DFT results

We ran r²SCAN+rVV10 on Rh1 Si1 Sr2 (No. 160) and found that its bulk modulus is 32 GPa.
When NaMnGe2O6 (C2/c) is calculated with r²SCAN+U, the bulk modulus is 93 GPa.
We ran PET-MAD-S 1.6 (machine-learned potential) on ordered K0.5Li0.5BeSb (No. 164) and found that its bulk modulus is 36 GPa.
When LaNiAs2 (Cmcm) is calculated with r2SCAN, the bulk modulus is 99 GPa.
We ran rVV10 on spinel-type potassium tetracyanomercurate and found that its bulk modulus is 19 GPa.
When Na3Ca2BiO6 (Fddd) is calculated with r2SCAN, the bulk modulus is 82 GPa.
When CO2 (Pa-3) is calculated with optB88-vdW, the bulk modulus is 13 GPa. In experiments on it, the bulk modulus is 6 GPa (I, high-pressure phase, zero-pressure value).
We ran r2SCAN on Al1 B4 Li1 (No. 191) and found that its bulk modulus is 137 GPa.
We ran MACE-MPA-0 (machine-learned potential) on Bi1 Na1 O6 Pb2 (No. 12) and found that its bulk modulus is 53 GPa.
When Al1 Rh1 Sr2 (No. 160) is calculated with PBEsol, the bulk modulus is 27 GPa.
We ran HSE06 on BaLaCuS4 (I4mm) and found that its bulk modulus is 71 GPa.
We ran PBEsol on C2 In2 V1 Zr3 (No. 156) and found that its bulk modulus is 133 GPa.
When Ge1 Pt1 Sc2 (No. 11) is calculated with r2SCAN, the bulk modulus is 112 GPa.
We ran r2SCAN on TiO2 (titanium dioxide) (No. 64) and found that its bulk modulus is 198 GPa. When TiO2 (rutile, P42/mnm) is measured, the bulk modulus is 216 GPa (298 K).
We ran r2SCAN on Cu2 Pa1 Si2 (No. 139) and found that its bulk modulus is 138 GPa.
When Cs3 Fr1 I4 (No. 65) is calculated with HSE06, the bulk modulus is 9 GPa.